DFT results

CuAu-I-type platinum manganese; r2SCAN, from the optical spectrum; conduction-electron plasma energy: 2.63 eV
SnLa$_{4}$Te$_{3}$ (Cmmm, #65); r2SCAN, from the optical spectrum; conduction-electron plasma energy: 3.58 eV